TiFeSi2 in Fm-3m | DFT-PBEsol (remark: another spin order may be lower) | total magnetic moment 1.97 μB per formula unit
CaFe15As32 in C2/m | DFT-r2SCAN (remark: the magnetic order is undecided) | total magnetic moment 7.66 μB per formula unit
hafnium monohydride in R3m | DFT-r2SCAN | total magnetic moment 0.00 μB per formula unit
Ag2Ti4O9 in P-1 | DFT-PBEsol | total magnetic moment 0.00 μB per formula unit
Cu2MnSiS3Se in Cm | rSCAN (remark: another spin order may be lower) | total magnetic moment 5.00 μB per formula unit
AgHg2F3 in C2/m | r²SCAN+D4 | total magnetic moment 0.00 μB per formula unit
Cu21OTe16 in Pm | DFT-PBEsol | total magnetic moment 0.00 μB per formula unit
Hf2CoPd9 in P4/mmm | DFT-r2SCAN (remark: another spin order may be lower) | total magnetic moment 2.95 μB per formula unit